Calculated properties

compound  method  W_sep [J m-2]  shortest interatomic distance across the interface [Å]  interface dipole [eV]
orthorhombic RuP2(101) on a rhombohedral LiCoO2(10-14) substrate, lattice match 2  r²SCAN+rVV10  1.72  1.72  0.968